Formula & Space group & System & Theory & Remark & Result \\
\hline
V4OF11 & C2 & - & r2SCAN+U & - & E above hull 2 meV per atom; ρ 3.56 g/cc \\
monoclinic Al$_2$MgSiN$_4$ & P2$_1$ & - & r2SCAN+rVV10 & - & lattice thermal conductivity along the most conductive direction at 300 K (BTE, r2SCAN) 104.46 W/(m K) \\
orthorhombic Al$_2$Ba$_3$N$_4$ & Pnna & - & r2SCAN & - & E$_{form}$ -1.1 eV/atom \\
CsTm2Cu3Se5 & Cmcm & - & HSE06 & 4f levels left out & calculated smallest direct gap 2.25 eV \\
NbCo2As3 & C2/m & - & r2SCAN+rVV10 & - & largest site-resolved magnetic moment 0.81 μ_B; magnetization 0.00 T; unsigned degree of spin polarisation at E$_F$ 0.00 % \\
rhombohedral Ga$_4$CdAs$_4$S & R3m & Li at the Cd position (LiCd) & r2SCAN with HSE06 band edges & - & acceptor level (0/-) above E$_v$ 0.04 eV; acceptor level (0/-) below E$_c$ 1.20 eV \\
tetragonal Mo$_4$Ta & I4/mmm & neutral Mo-on-Ta antisite defect (MoTa), 25-atom supercell, Ta-rich conditions & PBEsol & - & formation energy 0.7 eV \\
monoclinic GaCuTeS(11-1) surface & Cc & top layer Te, then Ga, from the bulk band edges & r2SCAN & - & conduction band minimum below the vacuum level 3.9 eV \\